We ran r2SCAN on LiBe2BO4 [I-4] and found that its formation energy per atom is -2.68 eV per atom.
We ran r2SCAN on intermetallic TiRuPdAl [P4mm] and found that its maximum ρλ over the transport axes is 88.4 ×10⁻¹⁶ Ω m².
We ran MACE-MPA-0 (machine-learned potential) on Sc4TaP4N [Immm] (remark: doubtful: the cell and its end members may not have kept one structure) and found that its mixing energy relative to Sc4TaN5 and Sc4TaP5 in the Immm structure is 156.5 meV per atom.
When intermetallic TiCu5Sn2 [P4/mmm] is calculated with r2SCAN, the density of states at the Fermi level is 0.32 per eV per atom.
We ran anisotropic Eliashberg theory in r²SCAN on the strontium copper arsenide SrCu3As2 [C2/m] and found that its Tc (anisotropic Eliashberg, r2SCAN) is 0.5 K.
When intermetallic Hf4IrBi2 [I4/mcm] is calculated with r2SCAN, the reflectivity at 450 nm is 45 %, the reflectivity at 550 nm is 49 %, the reflectivity at 633 nm is 49 % and the reflectivity at 650 nm is 49 %.
When NiB2O4 [C2/c] (parallel spins) is calculated with PBE0-1/3, the calculated bandgap energy is 7.38 eV.
When the beryllium cobalt oxide BeCo2O4 [Fd-3m] (temperature: 300) is calculated with HSE06, the HSE06 BTE lattice thermal conductivity κL in the best-conducting direction at 300 K is 75.96 W/m-K, the average lattice thermal conductivity without isotope scattering at 300 K from the Boltzmann transport equation using HSE06 is 76.09 W/m-K, the four-phonon scattering fraction for heat-carrying phonons at 300 K (BTE, HSE06) is 2.0 %, the Λ50 at 300 K (phonon BTE, HSE06) is 109.8 nm, the κ_lat (a axis, 300 K, HSE06 BTE) is 75.96 W/m-K and the lattice thermal conductivity along the b axis at 300 K from the Boltzmann transport equation with HSE06 is 75.96 W/m-K.
When intermetallic Cd3Y3PtCu2 [P-62m] is calculated with r2SCAN, the volume is 21.3 A^3/atom.
We ran HSE06 on the potassium gold protactinium telluride K2Au2PaTe4 [C2/m] and found that its calculated lowest direct bandgap is 1.38 eV.
When the Pb (111)/WS2 monolayer junction is calculated with r²SCAN+rVV10, the ideal work of separation (unrelaxed) is 0.403 J m-2, the height of the monolayer above the substrate surface is 3.325 Å, the contact work function is 3.833 eV and the shift of the vacuum level caused by the 2D overlayer is 0.433 eV.
When intermetallic Sr2MgZn6 [P-3m1] is calculated with r2SCAN, the formation energy per atom is -0.16 eV per atom.
When intermetallic Co5Zn [P-62m] is calculated with r2SCAN, the formation energy per atom is 0.04 eV per atom.
We ran r²SCAN+rVV10 on the zirconium selenide ZrSe2 [R-3m] and found that its electron affinity EEA of the free-standing monolayer is 5.15 eV, its out-of-plane distance between a layer's outermost nuclei is 3.13 Å, its relaxation strain of the exfoliated layer is 0.0 %, its basal spacing of the crystal is 6.35 Å and its min. interlayer contact length is 3.89 Å.
When Sr4OF6 [P42/nmc] (at 600 kelvin) is calculated with r2SCAN, the wavenumber below which modes carry 50% of the heat in a polycrystal with 100 nm grains is 61 1/cm and the wavenumber below which modes carry 90% of the heat in a polycrystal with 100 nm grains is 144 1/cm.
When MgGeAs2 [I-42d] ((100) biaxial strain, ε = -1.2%) is calculated with SevenNet-l3i5+D3(BJ) (machine-learned potential), the volume is 24.4 A^3/atom.
We ran r²SCAN+rVV10 on KC4O3SF9 [P-1] and found that its K 3p orbital occupancy per atom is 6.0, its barycentre of the filled part of the K 3p band referenced to the valence band edge Ev is -10.62 eV, its C 2p orbital occupancy per atom is 1.7, its barycentre of the filled part of the C 2p band referenced to the valence band edge Ev is -7.60 eV, its O 2p orbital occupancy per atom is 4.9 and its barycentre of the filled part of the O 2p band referenced to the valence band edge Ev is -2.43 eV.
When Bi-site Sn in bismuth thallium fluoride BiTlF6 [R-3] (1/4 substitution) is calculated with r2SCAN, the net magnetic moment of the simulation cell (spin only) is 1 μ_B and the max. atomic spin moment ms is 0.134 μ_B.
We ran r²SCAN+D4 on Rb2In2(Te4O10)(TeO3)2 [P-1] and found that its calculated bandgap energy is 3.50 eV.
When Cs2LaPrSe4 [P2/m] is calculated with HSE06 (remark: 4f levels left out), the calculated bandgap energy is 2.73 eV.
When RaFeCl4 [I4122] is calculated with r²SCAN+U+rVV10 shifted to the HSE06 gap, the real part of the refractive index at 589 nm with the electric field perpendicular to c is 1.67 and the nc(589 nm) is 1.70.
When RbAuI2 [R-3m] is calculated with HSE06, the calculated bandgap energy is 4.16 eV.
When intermetallic Y3Ni2PdIn3 [P-62m] is calculated with r2SCAN, the bare conduction-electron plasma energy Ep is 3.87 eV, the smallest eigenvalue of the unscreened plasma frequency tensor is 3.09 eV, the lowest plasmon energy is 12.59 eV, the αs (opaque sample) is 45 %, the daylight transmission at 10 nm thickness is 23 % and the width of the photon-energy range with hyperbolic dispersion is 0.00 eV.
When intermetallic Sc2Mg3Ag [Pmm2] is calculated with r2SCAN, the μ_0M_s is 0.072 T and the spin polarisation P(EF) is 23 %.